Crystal & Space group & Case & Functional & Remark & Defect formation energy [eV] \\
\hline
ScTiIrNi & F-43m & neutral Ti-on-Ir antisite, 32-atom cell, from the pure elements & r2SCAN & - & 2.53 \\
Y$_4$RuIr$_2$ intermetallic & R-3m & Y$_\text{Ir}^{×}$, 28-atom supercell, elemental reference states & PBEsol & - & 3.65 \\
Y$_2$IrIn intermetallic & P4/mmm & Y$_\text{Ir}^{×}$, 32-atom supercell, elemental reference states & HSE06 & doubtful: it includes the strain energy of another functional's geometry & 2.78 \\
scandium gold silicide (ScAuSi) & P-6m2 & O$_\text{i}^{×}$, 24-atom supercell, elemental reference states & PBEsol & doubtful: the cell, or its vacuum, may be too small for this result & -3.02 \\
barium iridium oxide (Ba$_4$Ir$_3$O$_{10}$) & P2$_1$/c & V$_\text{Ir}^{×}$, Wyckoff 2a, (x, y, z) = (0, 0, 0), Ir-rich chemical potentials & r2SCAN & - & 0.62 \\
Ca$_2$MgZn$_5$ intermetallic & Cmcm & V$_\text{Ca}^{×}$, Wyckoff 4a, (x, y, z) = (0, 0, 0), Ca-rich chemical potentials & r2SCAN & - & 1.27 \\
strontium gold germanide (SrAu$_3$Ge) & C2/m & Au$_\text{Ge}^{×}$, 30-atom supercell, elemental reference states & vdW-DF3-opt2 & doubtful: it includes the strain energy of another functional's geometry & 0.46 \\
C$_3$CsMnN$_3$S$_3$ & P2$_1$/c & V$_\text{Cs}^{×}$, Cs-rich limit & r2SCAN & - & 3.82 \\
YMg$_2$Ni$_9$ intermetallic & R-3m & V$_\text{Y}^{×}$, Y-rich limit & r2SCAN & - & 4.64 \\
ordered PdTeSe$_{0.5}$S$_{0.5}$ & P2$_1$ & neutral missing Pd atom (site 1 of 2), 24-atom supercell, elemental reference states & HSE06 & doubtful: it includes the strain energy of another functional's geometry & 2.25 \\
WPt$_5$ intermetallic & Cmmm & V$_\text{Pt}^{×}$ (site 1 of 3), supercell size: 36 atoms, chemical potential limit: Pt-rich & r2SCAN & - & 0.75 \\
ullmannite-type PdSbSe & - & V$_\text{Se}^{×}$, Se-rich limit & r2SCAN & - & 1.66 \\